r2SCAN predicts that tetragonal Sr2Ir4GaSi3 in P-4m2 has an average QTAIM charge of Sr of 1.39 e, an average QTAIM charge of Ir of -1.50 e, an average QTAIM charge of Ga of 0.58 e and an average QTAIM charge of Si of 0.88 e. r2SCAN gives ZrGeSi in Cmcm an ε″ (interband, 3 eV) of 22 and an ε″ (interband, 5 eV) of 13. r2SCAN gives orthorhombic Pd4SbAs in Cmc21 a (ρλ)_max (worst transport axis) of 24.8 ×10⁻¹⁶ Ω m². r2SCAN+rVV10 predicts that CsHTe in Amm2 has a conduction-band density-of-states effective mass of 3.4 m_0, an effective conduction band density of states (300 K) of 1.6e+20 cm⁻³, a gap to the next-higher conduction band of 2.36 eV, a hole effective mass of 1.6 m_0, a m_dh* of 3.3 m_0 and an effective density of states for holes at room temperature of 1.5e+20 cm⁻³. LDA gives tetragonal beryllium selenide (BeSe) in P4/nmm a V/N of 17.6 Å3/atom. r2SCAN gives monoclinic K2Nb3O5Cl7 in C2/c a highest phonon frequency ω_max of 955 cm-1, a DOS-weighted average phonon frequency ω_av of 240 cm-1, a θ_D (from mean phonon frequency) of 461 K, a largest gap in the phonon spectrum of 87 cm-1, a phonon zero-point energy E_ZP of 44.7 meV/atom and a heat capacity per unit mass at constant volume and 298 K of 0.536 J/g·K. r2SCAN predicts that cubic K4CaU3O12 in Im-3m has a U–O nearest-neighbor distance of 1.95 Å, a Ca–O nearest-neighbor distance of 2.35 Å and a K–O nearest-neighbor distance of 3.04 Å. mBEEF gives orthorhombic ZrNbSb (100) in Pnma (14.7 Å thick) (remark: doubtful: it includes the strain energy of another functional's geometry) a surface energy σ of 2.12 J m⁻². r2SCAN+rVV10 predicts that orthorhombic Sr2GaBiSb in Pmmn has a reflectivity at 450 nm of 36 %, a reflectivity at 550 nm of 39 %, a reflectivity at 633 nm of 41 % and a reflectivity at 650 nm of 41 %. PET-MAD-S 1.6 (machine-learned potential) predicts that trigonal CsAlBiH in P3m1 has a Voigt–Reuss–Hill shear modulus of 15.63 GPa, a modulus of elasticity (Hill average) of 38.69 GPa, an elastic modulus C11 of 59.84 GPa, an elastic modulus C12 of 16.07 GPa, an elastic modulus C13 of 11.86 GPa and an elastic modulus C33 of 32.75 GPa. HSE06 gives rhombohedral Na2ScInBr6 in R3 a calculated E_g of 3.35 eV. r2SCAN + spin-orbit coupling gives hexagonal CaBi4Si3O13 in P63 a valence-band spin splitting Δ_v of 12 meV and a conduction band spin-splitting energy of 110 meV. HSE06 + spin-orbit coupling gives n-type conduction in rhombohedral BiScSe3 in R3m a S at carrier concentration 1e+18 cm⁻³ and T = 900 K of -221 uV/K, a S at carrier concentration 1e+19 cm⁻³ and T = 900 K of -337 uV/K and a S at carrier concentration 1e+20 cm⁻³ and T = 900 K of -168 uV/K. r2SCAN gives cubic Sc4CoAg in F-43m a 3d-projected local density of states at the Fermi level per eV per scandium atom of 1.19, a 3d-projected local density of states at the Fermi level per eV per cobalt atom of 0.57 and a 4d-projected local density of states at the Fermi level per eV per silver atom of 0.032. r2SCAN+rVV10 gives orthorhombic Rb2MnSe2 in Ibam a Mn–Se nearest-neighbor distance of 2.54 Å and a Rb–Se nearest-neighbor distance of 3.44 Å. r2SCAN gives monoclinic Sc8IrGa2 in C2/m a maximum local spin magnetic moment μ_spin within a sphere of 0.46 Bohr magnetons.